VPt (P21/m) by DFT-HSE06 -> unit cell volume 55.25 Å³, number of formula units Z 2, volume per atom 13.81 Å³
AuGa2 (Fm-3m) by CHGNet 0.3.0 (machine-learned potential) -> unit cell volume (Z = 4) 239.5 Å³
BaCuTeF (P2_1/m) by r²SCAN+rVV10 -> unit cell volume 180.3 Å³, number of formula units Z 2
LaRhP (I41md) by r²SCAN+rVV10 -> unit cell volume (12 atoms) 244.2 Å³, volume per atom 20.35 Å³
hexagonal WO3 (P6/mmm) by PET-OMAD-S (machine-learned potential) -> unit cell volume 180.6 Å³, number of atoms in the cell 12
CsNdO2 (I41/amd) by MACE-MPA-0 (machine-learned potential) -> unit cell volume (Z = 4) 334.3 Å³, volume per atom 20.89 Å³
TaAg3Pt5 (Imm2) by PET-OMAD-S (machine-learned potential) -> unit cell volume (Z = 2) 281.0 Å³
SrMgZn2Si2 (C2/m) by PET-OMat-S (machine-learned potential) -> unit cell volume 244.6 Å³, number of formula units Z 2
Ni3Mn2Cr(PO4)6 (P1) by r²SCAN+U -> unit cell volume (Z = 1) 420.5 Å³
wurtzite GaAs (P63mc) by DFT-r2SCAN -> unit cell volume (Z = 2) 91.58 Å³
CuGaTe2 (P4/mmm) by DFT-PBEsol -> unit cell volume 87.57 Å³, number of atoms in the cell 4
ScNiLiAl (Imm2) by DFT-PBEsol -> unit cell volume 114.4 Å³, number of atoms in the cell 8, volume per atom 14.30 Å³
MnFeNi6 (P4/mmm) by MEAM (force field) -> unit cell volume 90.12 Å³, number of formula units Z 1
CoFeAl (I4mm) by DFT-PBEsol -> unit cell volume 68.34 Å³, number of atoms in the cell 6
La2MgVO6 (P2_1/c) by r²SCAN+U -> unit cell volume (Z = 2) 239.6 Å³
cubic CdF2 by PET-MAD-S 1.6 (machine-learned potential) -> unit cell volume 155.9 Å³, number of formula units Z 4